Calculated properties

PbGeTe<sub>2</sub> (R3m) by HSE06 with spin-orbit coupling → difference between the minimum direct gap and the fundamental gap (HSE06+SOC) 0.12 eV, valence-band-edge valley splitting calculated with HSE06 0.000 meV, Rashba-like share of the spin pattern at the bottom of the conduction band (HSE06 hybrid functional) 97 %